Calculated properties

| compound | space group | theory | remark | net moment [μB/atom] |
|---|---|---|---|---|
| Cs<sub>3</sub>Mn<sub>2</sub>InBr<sub>9</sub> | No. 164 | r²SCAN+U+rVV10 | - | 0.00 |
| Os3As4S2 | P21/c | r2SCAN meta-GGA | the magnetic order is undecided | 0.00 |